r²SCAN with HSE06 band edges gives Si at the B position (SiB) in RbNa2BO3 (#59) a transition level ε(+1/0) measured from the VBM of 2.43 eV, a transition level ε(+1/0) measured down from the CBM of 2.42 eV, a transition level ε(0/-1) measured from the VBM of 3.99 eV and a transition level ε(0/-1) measured down from the CBM of 0.86 eV. r²SCAN+rVV10 with HSE06 band edges predicts that Ho at the Sr position (HoSr) in Sr2MgSb2 (#36) (at (0, 0.03, 0), Wyckoff 4a) (remark: 4f levels left out) has a transition level ε(+1/0) measured from the VBM of 1.34 eV and a transition level ε(+1/0) measured down from the CBM of 0.02 eV. DD-RSH-CAM gives F on the N site (FN) in Y(CN2)F (#11) (remark: further charges may be stable) a transition level ε(+2/0) measured from the VBM of 1.65 eV and a transition level ε(+2/0) measured down from the CBM of 4.09 eV. r²SCAN with HSE06 band edges gives an In-site vacancy (VIn) in h-yttrium indate a transition level ε(-2/-3) measured from the VBM of 2.27 eV and a transition level ε(-2/-3) measured down from the CBM of 1.30 eV. r²SCAN+rVV10 with HSE06 band edges predicts that Li at the Hg position (LiHg) in MgHg2S3 (#36) (remark: further charges may be stable) has a transition level ε(+1/-1) measured from the VBM of 0.16 eV and a transition level ε(+1/-1) measured down from the CBM of 1.59 eV. DD-RSH-CAM gives Se vacancy in BiAsSe3 (R3m) (site 3a at 0 0 0.82) (remark: further charges may be stable) a transition level ε(+2/+1) measured from the VBM of 0.68 eV, a transition level ε(+2/+1) measured down from the CBM of 0.00 eV, a transition level ε(+1/0) measured from the VBM of 0.68 eV and a transition level ε(+1/0) measured down from the CBM of 0.00 eV. r2SCAN meta-GGA gives In at the Hf position (InHf) in o-hafnium(IV) oxide (#29) (remark: some electrons of In_Hf(-3) may be the host's own; the host may rearrange around In_Hf(-3)) a transition level ε(-1/-3) measured from the VBM of 4.83 eV. r²SCAN with HSE06 band edges predicts that Ba vacancy in BaRh2Si9 (C2/c) has a transition level ε(0/-1) measured from the VBM of 0.00 eV, a transition level ε(0/-1) measured down from the CBM of 0.34 eV, a transition level ε(-1/-2) measured from the VBM of 0.01 eV and a transition level ε(-1/-2) measured down from the CBM of 0.33 eV. DD-RSH-CAM predicts that Ge at the As position (GeAs) in monoclinic zinc diarsenide (Wyckoff position 4e at (0.39, 0.58, 0.72)) has a transition level ε(0/-1) measured from the VBM of 0.03 eV and a transition level ε(0/-1) measured down from the CBM of 0.90 eV. r²SCAN with HSE06 band edges gives a Ta-site vacancy (VTa) in half-Heusler TaRuSb a transition level ε(-2/-3) measured from the VBM of 0.89 eV and a transition level ε(-2/-3) measured down from the CBM of 0.41 eV. DD-RSH-CAM predicts that Cl on S's site in AuPS4 (P-1) (site 2i at 0.33 0.97 0.83) has a transition level ε(+1/0) measured from the VBM of 0.75 eV, a transition level ε(+1/0) measured down from the CBM of 1.68 eV, a transition level ε(0/-1) measured from the VBM of 1.74 eV and a transition level ε(0/-1) measured down from the CBM of 0.69 eV. HSE06 hybrid DFT gives O vacancy in NaLaMgTeO6 (P21/m) (site 2e at 0.81 0.25 0.99) (remark: further charges may be stable; By its imaginary polar vibration the perfect crystal would distort at 0 K, and these numbers are for the undistorted form) a transition level ε(+2/0) measured from the VBM of 2.75 eV and a transition level ε(+2/0) measured down from the CBM of 1.96 eV. HSE06 hybrid DFT predicts that Li on Zn's site in ZnPtF6 (R-3) (remark: further charges may be stable) has a transition level ε(0/-1) measured from the VBM of 0.66 eV and a transition level ε(0/-1) measured down from the CBM of 3.70 eV. HSE06 hybrid DFT predicts that interstitial O in Li2Pt(IO3)6 (P3) has a transition level ε(+2/0) measured from the VBM of 1.23 eV, a transition level ε(+2/0) measured down from the CBM of 2.30 eV, a transition level ε(0/-2) measured from the VBM of 2.42 eV and a transition level ε(0/-2) measured down from the CBM of 1.11 eV. HSE06 hybrid DFT predicts that Eu at the Sr position (EuSr) in distorted perovskite strontium hafnium sulfide has a transition level ε(+1/0) measured from the VBM of 0.79 eV and a transition level ε(+1/0) measured down from the CBM of 1.54 eV. r²SCAN with HSE06 band edges predicts that F on S's site in Y3CuSiS7 (P63) (site 6c at 0.11 0.58 0.74) has a transition level ε(+1/-1) measured from the VBM of 2.13 eV and a transition level ε(+1/-1) measured down from the CBM of 0.62 eV.